Calculated properties

Compound & Space group & System & Method & (+/0) defect level above the top of the valence band [eV] & (+/0) defect level below the bottom of the conduction band [eV] & (2-/3-) defect level above the top of the valence band [eV] \\
\hline
YF$_3$ (yttrium fluoride) & #176 & hafnium-on-yttrium substitution & r2SCAN with HSE06 band edges & 8.42 & 2.01 & 10.30 \\